HSE06 run on BaInVF6 [P3m1], spins parallel finished: calculated band gap Eg = 3.2 eV
r²SCAN run on Sr3RhN3 (strontium rhodium nitride) [P6_3/m, No. 176], (0001) surface plane, slab thickness = 13.1 Å finished: electron work function = 2.8 eV
Boltzmann equation in the hybrid HSE06 run on Cs2ThTe3 (cesium thorium telluride) [C2/m, No. 12] finished: ratio of coherences' conductivity κC to total lattice thermal conductivity at 300 K (Boltzmann equation, HSE06) = 27.09 %, ratio of largest to smallest principal lattice thermal conductivity at 300 K from the phonon Boltzmann equation at the HSE06 level = 1.51, phonon thermal conductivity κph at 300 K in the direction of poorest heat conduction, calculated with HSE06 = 0.318 W/m·K, mode-averaged relative phonon linewidth ⟨Γ/ω⟩ (HSE06 + BTE, 300 K) = 5.50 %, average lattice thermal conductivity at 300 K from the Boltzmann transport equation (HSE06) = 0.39 W/m·K
B3LYP run on alpha-strontium metasilicate finished: calculated band gap Eg = 6.6 eV
r2SCAN+rVV10 with HSE06 band edges run on 4H-gallium monoselenide, substitutional fluorine on the selenium site, 2a (0, 0, 0.36), allowed μi giving the lowest defect ΔHf finished: formation energy at the VBM for charge state +1 = 1.02 eV, formation energy at the VBM for charge state 0 = 1.74 eV, formation energy at the VBM for charge state -1 = 2.59 eV
r2SCAN+U run on FeGa2GeO6 [C2/c] finished: single-crystal elastic constant C46 = 14.7 GPa
r²SCAN run on NbV2Pt8 intermetallic [C2/m, No. 12] finished: first-neighbor distance r(V–Pt) = 2.62 Å, NN Pt–Pt separation = 2.70 Å, first-neighbor distance r(Nb–Pt) = 2.77 Å
r2SCAN+rVV10 shifted to the HSE06 gap run on KBeInF4 (potassium beryllium indium fluoride) [P2_1/m, No. 11] finished: n∞ = 2.03, high-frequency dielectric constant = 4.11, index of refraction n for 589 nm light = 2.14, long-wavelength birefringence = 0.946, birefringence at a wavelength of 589 nm = 1.336, optical absorption edge at 1 μm⁻¹ (direct transitions only) = 1.76 eV
HSE06 + spin-orbit coupling run on BaSc2F8 [C2/m], electrons (remark: The electrons are so heavy that they may hop rather than move in bands, which the calculation assumes) finished: (S²σ/τ)_max at T = 300 K = 13 ×10¹⁰ W/(m K² s), (S²σ/τ)_max at T = 600 K = 21 ×10¹⁰ W/(m K² s), (S²σ/τ)_max at T = 900 K = 24 ×10¹⁰ W/(m K² s)
r²SCAN run on Pt2GeSi [P2_1/m, No. 11] (remark: metallic, and in good metals electrons carry most of the heat) finished: bulk modulus divided by modulus of rigidity = 2.49, longitudinal elastic wave velocity (vl) = 4.48 km s⁻¹, S-wave velocity VS = 2.29 km s⁻¹, mean acoustic wave velocity = 2.57 km s⁻¹, Debye temperature = 305 K, κ_min = 0.80 W/m·K
r2SCAN+U shifted to the HSE06 gap run on NaNiIrF6 (sodium nickel iridium fluoride) [P-31c, No. 163] finished: optical absorption edge at 1 μm⁻¹ (direct transitions only) = 4.65 eV, calculated E_onset − Eg = 0.18 eV, optical absorption edge at 10 μm⁻¹ (direct transitions only) = 7.42 eV, α_direct at λ = 589 nm = 0.00 per μm, ideal PCE at 0.5 μm absorber thickness (direct transitions only) = 0.0 %
r2SCAN+D3(BJ) run on C12H12N2Te2 [P-1], at 8 GPa (remark: without LO-TO splitting) finished: maximum zone-center phonon frequency (no LO-TO splitting) = 3303 cm^-1
r²SCAN run on In2Al3N3P2 [R3m, No. 160], lattice fixed to that of Ga2Al3N3P2 finished: 589 nm reflectivity = 16.77 %, index of refraction n for 589 nm light = 2.381, optical extinction coefficient at a wavelength of 589 nm = 0.104, index of refraction n for 193 nm light = 2.495, optical extinction coefficient at a wavelength of 193 nm = 2.186
HSE06 run on anatase (titanium(IV) oxide), substitutional magnesium on the titanium site neighboring substitutional magnesium on the titanium site (remark: the host may rearrange around Mg_Ti–Mg_Ti(-1)) finished: total magnetic moment in charge state -1 = 1 Bohr magnetons
r²SCAN run on Nb7Zn6 intermetallic [R-3m, No. 166] finished: plasma frequency = 2.14 eV, Fermi-surface rms average of vF = 2.71 ×10⁵ m/s, ρλ = 31.0 ×10⁻¹⁶ Ω m², plasma frequency along the direction where it is lowest = 1.72 eV, Drude plasma energy (maximum over directions) = 2.33 eV, ρ × λ (best axis) = 27.1 ×10⁻¹⁶ Ω m²
r²SCAN run on BaPdTlPb intermetallic [Cmc2_1, No. 36] finished: ε2 at 3 eV excluding the intraband (Drude) term = 13, ε2 at 5 eV excluding the intraband (Drude) term = 5.5